DFT (r2SCAN) gives Y5Mg4Pd (P4/mmm) a total magnetic moment of 0.74 μB/formula unit. r2SCAN+rVV10 predicts that Zr3NbSe8 (R-3m) has a total magnetic moment of 0.00 μB/formula unit. PBE+U gives Rb2FeSe2O6 (R-3m) a total magnetic moment of 0.00 μB/formula unit. DFT (r2SCAN) gives RbNaCdSe2 (P3m1) a total magnetic moment of 0.00 μB/formula unit. DFT (r2SCAN) predicts that Ta3NbO8 (C2) has a total magnetic moment of 0.00 μB/formula unit. DFT (PBEsol) gives TaW2B (Cmcm) a total magnetic moment of 0.00 μB/formula unit. r2SCAN+U gives Fe5AlMo2O12 (R3) a total magnetic moment of 9.0 μB/formula unit. DFT (r2SCAN) predicts that La2NiGaI (P-6m2) has a total magnetic moment of 0.00 μB/formula unit. DFT (r2SCAN) gives FeSi16C15 (Cm) a total magnetic moment of 0.00 μB/formula unit. DFT (PBEsol) predicts that AgZnScS3 (R3m) has a total magnetic moment of 0.00 μB/formula unit. r2SCAN+rVV10 gives CsBa6HfRu4O18 (P3m1) a total magnetic moment of 0.00 μB/formula unit. DFT (r2SCAN) gives PdNiCu (I4mm) a total magnetic moment of 0.84 μB/formula unit. DFT (r2SCAN) gives CsF (P63/mmc) a total magnetic moment of 0.00 μB/formula unit. DFT (r2SCAN) gives ZrH3 (P63/mmc) a total magnetic moment of 0.00 μB/formula unit. DFT (PBE) gives NdMn6Si3Ge3 (P3m1) (remark: another spin order may be lower) a total magnetic moment of 13.92 μB/formula unit. DFT-LDA gives AgMnBi (P4/nmm) a total magnetic moment of 0.00 μB/formula unit. DFT (r2SCAN) predicts that BaRh8Ga6Bi2 (P4/nmm) has a total magnetic moment of 0.00 μB/formula unit. DFT (r2SCAN) predicts that Pd7Te4 (P-43m) has a total magnetic moment of 0.00 μB/formula unit. r2SCAN+U predicts that Ba2VF6 (P21/c) has a total magnetic moment of 3.00 μB/formula unit. DFT (r2SCAN) gives Li5Mn4Sb4 (P4mm) a total magnetic moment of 0.00 μB/formula unit. DFT (r2SCAN) predicts that CsAgICl (Cmc21) has a total magnetic moment of 0.00 μB/formula unit. hybrid DFT (HSE06) gives KLi2Bi (Fm-3m) a total magnetic moment of 0.00 μB/formula unit. DFT (r2SCAN) predicts that ZrTiCuGa (F-43m) has a total magnetic moment of 0.00 μB/formula unit. DFT (PBEsol) gives ScZr8Co9Ni3Sn9 (P31m) (remark: the magnetic order is undecided) a total magnetic moment of 2.00 μB/formula unit.